Q: What does r2SCAN+rVV10 give for orthorhombic Fr2HfSe3 [Cmcm, No. 63]?
A: The E_above_hull is 0.0 meV per atom, the theoretical density is 6.31 g cm⁻³ and the SOC-corrected formation energy is -1.581 eV/atom.

Task: estimate the r2SCAN+rVV10 result for rhombohedral As3Ba8Cl4P [R-3m, No. 166].
Answer: E_above_hull 1 meV per atom, E_coh per atom 4.26 eV/atom and theoretical density 4.36 g cm⁻³

Task: estimate the r2SCAN meta-GGA result for Na9LaSi4S12 [C2].
Answer: E_above_hull 0.0 meV per atom, E_coh per atom 3.96 eV/atom and theoretical density 2.45 g cm⁻³

Task: estimate the r2SCAN meta-GGA result for cotunnite-type S2Th.
Answer: E_above_hull 13 meV per atom, E_coh per atom 6.25 eV/atom, theoretical density 7.24 g cm⁻³ and SOC-corrected formation energy -2.299 eV/atom
Measurements on S2Th (Pnma) find a cohesive energy of 6.15 eV per atom (heats of formation), a density of 7.36 g/cm³ (orthorhombic) and a formation enthalpy of -627.6 kJ/mol (orthorhombic, 298 K).